{"formula": "melt-quenched amorphous Si–B–O–N (24.4 at.% Si, 16.2 at.% B, 32.1 at.% O and 27.3 at.% N)", "xc": "r2SCAN+rVV10", "remark": "a learned potential made the glass", "longitudinal speed of sound [km/s]": 7.41, "transverse speed of sound [km/s]": 4.28}
{"formula": "pyrite FeS2", "xc": "PBEsol", "longitudinal speed of sound [km/s]": 8.57, "transverse speed of sound [km/s]": 5.39, "Debye temperature [K]": 754, "experiment": "longitudinal speed of sound = 8.1 km/s (pyrite), transverse speed of sound = 5.18 km/s (pyrite), Debye temperature = 630 K (calorimetric, Debye fit near T/theta = 0.3)"}